Computed values

Calculations on Ga5P4Sb (R3m) with PBEsol yield a lowest optical phonon at the zone centre (negative if imaginary) of 39.66 cm⁻¹.
Calculations on potassium beryllium phosphate (KBePO4) (Pna2_1) (T/K = 300) with r2SCAN yield an isochoric heat capacity of 2.11 MJ/(m³ K).
Calculations on Co2VTa3 (Fmm2) with PBEsol yield a density of states within about 0.4 eV of the Fermi level of 1.006 states/eV per atom, a highest zone-centre vibration of the computed cell of 345.4 cm⁻¹ and an energy of mixing from Ta2Co and V2Co in the I4/mcm structure of 30.73 meV/atom.
Calculations on chromium diselenide (CrSe2) (P-3m1) with r2SCAN+rVV10 yield a magnetisation of 0.44 T and a spin polarisation at Fermi level of 53 %.
Calculations on La2NS (I4/mcm) with r2SCAN yield a density of 6.07 g/cm³ and a cohesive energy of 5.61 eV/atom.
Calculations on Hg3PO4Cl (P2_13) with HSE06 yield a calculated least direct gap of 3.70 eV, a calculated band gap with spin-orbit coupling of 3.57 eV and a calculated least direct gap with spin-orbit coupling of 3.68 eV.
With PBEsol, we obtain for MnFe7 (Pmmm) a formation energy of 0.0 eV per atom.
Calculations on SnPbBr4 (P2/m) with r2SCAN+rVV10 shifted to the HSE06 gap yield an onset of direct absorption at 1 per μm of 3.17 eV, a calculated onset above band gap of 0.44 eV, an onset of direct absorption at 10 per μm of 3.68 eV, a direct absorption at 589 nm of 0.00 per μm and an efficiency of an ideal solar cell 0.5 μm thick by direct absorption of 3.3 %.
With MS2, we obtain for a sheet of Cu2BrI (remark: doubtful) an ionization energy of 5.1 eV.
With HSE06+SOC, we obtain for hole transport in C11b tungsten silicide a Seebeck coefficient at 900 K (doping 1e+18 per cm³) of 0 μV/K, a Seebeck coefficient at 900 K (doping 1e+19 per cm³) of 0 μV/K, a Seebeck coefficient at 900 K (doping 1e+20 per cm³) of 1 μV/K and a Seebeck coefficient at 900 K (doping 1e+21 per cm³) of 8 μV/K.
With r2SCAN+rVV10, we obtain for Y6Sb5Se (C2/m) a formation energy of -1.5 eV per atom.
Calculations on Pt4Zn3Al (I4/mmm) with HSEsol yield an elastic constant C33 of 278.7 GPa, an elastic constant C44 of 88.38 GPa, a Poisson's ratio (Hill average) of 0.316, a longitudinal speed of sound in a polycrystal of 4.662 km/s, a transverse speed of sound in a polycrystal of 2.418 km/s and an elastic Debye temperature of 335.1 K.
With r2SCAN, we obtain for arsenic-antimony-phosphorus-selenium glass (13 at.% As, 22 at.% Sb, 10 at.% P and 55 at.% Se) (remark: a learned potential made the glass) a static dielectric constant of 17.856.
Calculations on Pd3EuB (Pm-3m) with r2SCAN yield a magnetic moment of 1.4 μB per atom.
Calculations on NiCo4RhCu2 (P4/mmm) with rVV10 (remark: doubtful: the result may have an error that comes from the set-up or the analysis) yield a magnetocrystalline anisotropy (positive for an easy axis) of -0.005 meV/atom and a magnetocrystalline anisotropy per volume (positive for an easy axis) of -0.062 MJ/m³.
Calculations on SrGaSn2 (C2/c) with r2SCAN yield a width of hyperbolic range of 0.00 eV and a mean interband ε2 from 800 to 2500 nm of 34.
With r2SCAN, we obtain for InAu6Ag3 (P2_1/m) a states at Fermi level with spin-orbit coupling of 0.28 per eV per atom.
Calculations on CaLaPd2Ge4 (Amm2) with r2SCAN yield a reflectance (450 nm) of 44 %, a reflectance (550 nm) of 45 %, a reflectance (633 nm) of 49 % and a reflectance (650 nm) of 50 %.
Calculations on Al2CeSi2 (P-3m1) with r2SCAN yield a calculated band gap of 0.0 eV.
With r2SCAN+rVV10, we obtain for HgCs4As2 (R-3m) a formation energy of -0.6 eV per atom.
With r2SCAN, we obtain for telluropalladinite (Pd9Te4) a colour CIELAB (L*) of 78, a colour CIELAB (a*) of 2, a colour CIELAB (b*) of 7 and a colour CIELAB (C*) of 7.
Calculations on Ga on Ge's site next to Si on Ge's site in rutile GeO2 (P42/mnm) with HSE06 yield a net spin moment (charge +1) of 2 μB, a net spin moment (charge 0) of 1 μB and a net spin moment (charge -1) of 0 μB.
Calculations on calcium metatantalate (CaTa2O6) (C2/m) (T/K = 300) with r2SCAN yield a lattice thermal conductivity within one 100 nm grain (a) of 4.0 W/(m K), a lattice thermal conductivity within one 100 nm grain (b) of 8.4 W/(m K) and a lattice thermal conductivity within one 100 nm grain (c) of 3.0 W/(m K).
With r2SCAN+rVV10, we obtain for ZrTl2S3 (P2_1/m) an elastic constant (C44) of 23.3 GPa, an elastic constant (C55) of 24.4 GPa, an elastic constant (C66) of 15.6 GPa, an elastic constant (C15) of 6.1 GPa, an elastic constant (C25) of -10.3 GPa and an elastic constant (C35) of 4.2 GPa.